Computed values

When BaIrSi (Cmce) is calculated with DFT-PBEsol, the unit cell volume (Z = 8) is 614.4 Å³ and the volume per atom is 25.60 Å³.
We ran r2SCAN+rVV10 on Sr₂GaBiAs (P2₁/m) and found that its cell volume V (Z = 2) is 318.5 Å³ and its volume per atom is 31.85 Å³.
We ran DFT-r2SCAN on ScVRe (Cmcm) and found that its volume of the conventional unit cell (Z = 8) is 405.6 Å³.
When yttrium(III) selenide (Y₂Se₃) (C2/c) is calculated with vdW-DF3-opt1, the cell volume V (20 atoms) is 557.1 Å³ and the volume per atom is 27.86 Å³.
We ran r2SCAN+rVV10 on Th₃PaC₄ (C2/m) and found that its unit cell volume is 294.9 Å³ and its number of formula units Z is 2.
When cubic zirconium oxysulfide is calculated with SevenNet-0+D3(BJ) (machine-learned potential), the conventional cell volume (12 atoms) is 187.2 Å³.
We ran DFT-r2SCAN on Ba₂Pd₆AuSi (C2/m) and found that its unit cell volume (Z = 2) is 436.0 Å³.
We ran DFT-r2SCAN on Y2ZnF8 (I-4) and found that its conventional cell volume (Z = 2) is 307.8 Å³.
When Ti₆AgAu (Pm3̄) is calculated with HISS, the unit-cell volume (Z = 1) is 131.4 Å³.
When aluminum monoselenide (AlSe) (R3m) is calculated with r2SCAN+rVV10, the unit cell volume (hexagonal axes) is 299.8 Å³, the number of atoms in the cell is 12 and the volume per atom is 24.98 Å³.
We ran r2SCAN+rVV10 on Cs2Ni3S4 (Fmmm) and found that its cell volume V (36 atoms) is 847.8 Å³.
When MnSi₄ (Im3̄m) is calculated with OFR2, the conventional cell volume is 146.2 Å³ and the number of atoms in the cell is 10.
We ran DFT-r2SCAN on V4Ni3 (P6/mmm) and found that its cell volume V (7 atoms) is 83.36 Å³.
We ran DFT-r2SCAN on MnSn (P63/mmc) and found that its cell volume V (4 atoms) is 83.16 Å³.
We ran DFT-PBEsol on MgIn₂GeN₄ (I4̄) and found that its unit cell volume is 216.2 Å³, its number of formula units Z is 2 and its volume per atom is 13.52 Å³.
When magnesium tin nitride (MgSnN₂) (P3m1) is calculated with DFT-PBE, the volume of the unit cell (4 atoms) is 58.02 Å³.
When WCu₄ (I4/m) is calculated with r2SCAN+rVV10, the volume of the unit cell is 122.6 Å³ and the number of atoms in the cell is 10.
When PdNi₇ (P6̄m2) is calculated with DFT-r2SCAN, the volume of the conventional unit cell is 89.60 Å³, the number of atoms in the cell is 8 and the volume per atom is 11.20 Å³.
When HfAuAl (F4̄3m) is calculated with DFT-PBEsol, the conventional cell volume (Z = 4) is 241.4 Å³.
When W₂RuPt (I4/mmm) is calculated with DFT-r2SCAN, the volume of the unit cell (Z = 2) is 119.5 Å³ and the volume per atom is 14.94 Å³.
We ran PET-OMat-S+D3(BJ) (machine-learned potential) on stannite Cu₂ZnSiTe₄ (I4̄2m) and found that its volume of the unit cell (Z = 2) is 416.3 Å³.
We ran Stillinger-Weber (force field) on ordered CdS₀.₂₅Te₀.₇₅ (P4̄3m) and found that its conventional cell volume (8 atoms) is 252.1 Å³ and its volume per atom is 31.52 Å³.
We ran r2SCAN+U+rVV10 on Cr₃O₂Cl₂ (C2/m) and found that its cell volume is 219.1 Å³, its number of atoms in the cell is 14 and its volume per atom is 15.65 Å³.
We ran optB88-vdW on arsenic nitride (AsN) (C2/m) (remark: doubtful: it relaxed to a cell whose proportions differ from the given one's by over 8%) and found that its cell volume V (Z = 4) is 179.9 Å³ and its volume per atom is 22.49 Å³.